Calculated properties

Within self-consistent phonons (a learned potential corrected by PBEsol, on DFT's structure as the potential relaxed it when warm), Bi1 Cs2 K1 [P63/mmc] (temperature: 600) is found to have a vibrational entropy at 600 K by SCPH in a potential corrected to PBEsol of 312.8 J/(mol K), a temperature from which it is stable by SCPH in a potential corrected to PBEsol of 0.0 K and an anharmonicity σ, without zero-point motion, at 600 K by SCPH in a potential corrected to PBEsol of 0.59.
Within self-consistent phonons (a learned potential corrected by PBEsol, on DFT's structure as the potential relaxed it when warm), IrPS [Pmn21] (temperature: 600) is found to have a vibrational entropy at 600 K by SCPH in a potential corrected to PBEsol of 109.2 J/(mol K) and a temperature from which it is stable by SCPH in a potential corrected to PBEsol of 0.0 K.